DFT results

chalcopyrite LiGaTe$_2$ / DFT-PBEsol / unit cell volume: 469.7 Å³ / number of atoms in the cell: 16 / volume per atom: 29.36 Å³
Mg$_3$Ir (P6$_3$/mmc) / BEEF-vdW / volume of the conventional unit cell (8 atoms): 153.1 Å³
CaPb$_3$ (Pm-3m) / DFT-PBEsol / unit cell volume: 115.2 Å³ / number of formula units Z: 1 / volume per atom: 28.81 Å³
MoTcRuZn (P4/nmm) / DFT-r2SCAN / cell volume V (8 atoms): 113.8 Å³
Heusler LuAu$_2$In / DFT-PBEsol / unit cell volume: 315.7 Å³ / number of formula units Z: 4
PbCd$_4$Te$_2$Se$_3$ (Cm) / DFT-r2SCAN / unit cell volume (Z = 2): 654.6 Å³
LiMnCl$_4$ (Fdd2) / r2SCAN+U / unit cell volume: 1040 Å³ / number of atoms in the cell: 48
half-Heusler LiZnAs (F-43m) / AM05 / unit cell volume: 208.5 Å³ / number of atoms in the cell: 12
WRuB$_4$ (Pmmn) / DFT-PBE / cell volume V: 111.0 Å³ / number of atoms in the cell: 12 / volume per atom: 9.250 Å³
NiTa$_2$Ge$_2$ (C2/m) / DFT-PBEsol / unit-cell volume: 296.5 Å³ / number of atoms in the cell: 20 / volume per atom: 14.82 Å³
Ag11V12O36 (C2) / r2SCAN+U / volume of the conventional unit cell: 1718 Å³ / number of formula units Z: 2
Co$_2$AlGe$_2$ (P-3m1) / DFT-r2SCAN / cell volume (5 atoms): 66.10 Å³
Ba$_4$TeSeH$_4$ (Cmmm) / DFT-HSE06 / volume of the unit cell (Z = 2): 512.1 Å³ / volume per atom: 25.61 Å³
Mn$_3$AuZn (I4mm) / DFT-r2SCAN / volume of the unit cell (10 atoms): 151.1 Å³
BiIn$_2$GaO$_6$ (R3) / MACE-MPA-0 (machine-learned potential) / cell volume (hexagonal axes, Z = 3): 398.5 Å³ / volume per atom: 13.28 Å³
ZrNi$_4$P$_2$ (P4$_2$/mnm) / r2SCAN+rVV10 / cell volume V (Z = 2): 167.2 Å³ / volume per atom: 11.94 Å³
Ga4AlN5 (I-4m2) / DFT-r2SCAN / unit cell volume: 672.6 Å³ / number of formula units Z: 6 / volume per atom: 11.21 Å³
Sc6ZnS2 (P-62c) / DFT-PBEsol / cell volume: 330.5 Å³ / number of formula units Z: 2
ZnCd$_3$Hg$_4$Te$_8$ (Cm) / DFT-PBEsol / unit cell volume (32 atoms): 1079 Å³ / volume per atom: 33.73 Å³
InGaNSb (R3m) / PBE+D3(BJ) / cell volume V (hexagonal axes): 260.7 Å³ / number of formula units Z: 3 / volume per atom: 21.72 Å³
Ba$_2$Sb (I4/mmm) / r2SCAN+rVV10 / unit-cell volume: 512.5 Å³ / number of formula units Z: 4
rhombohedral CsGeCl3 (R3m) / DFT (LDA) (remark: doubtful) / volume of the conventional unit cell (hexagonal axes, Z = 3): 412.5 Å³
Li$_2$Ga$_2$S$_3$O (Pc) / SevenNet-0 (machine-learned potential) / cell volume V: 287.2 Å³ / number of atoms in the cell: 16
Mg$_8$PdAu$_2$ (C2/m) / DFT-r2SCAN / cell volume V (Z = 2): 424.4 Å³
Rb2AuAgSe2 (C2/m) / DFT-PBEsol / unit cell volume: 423.7 Å³ / number of atoms in the cell: 12
Al$_2$RuFeO$_6$ (C2/m) / DFT-r2SCAN / unit-cell volume (Z = 2): 242.8 Å³
InGa$_2$As$_3$ (P3m1) / DFT (LDA) / volume of the conventional unit cell: 288.2 Å³ / number of formula units Z: 2
Ba5Mg4In (P4/mmm) / DFT-r2SCAN / volume of the unit cell (10 atoms): 412.6 Å³
Co$_2$Cu$_2$NiAl$_5$ (P-1) / MACE-MPA-0 (machine-learned potential) / volume of the conventional unit cell (20 atoms): 244.4 Å³
SrCo$_3$Ru$_4$O$_{12}$ (Im-3) / PBE+U / unit-cell volume (40 atoms): 429.2 Å³
cubic perovskite CaSnO$_3$ / LAK / unit cell volume: 65.55 Å³ / number of atoms in the cell: 5
Sn$_2$CdTe$_3$ (Fmmm) / DFT (LDA) / cell volume (24 atoms): 695.6 Å³ / volume per atom: 28.98 Å³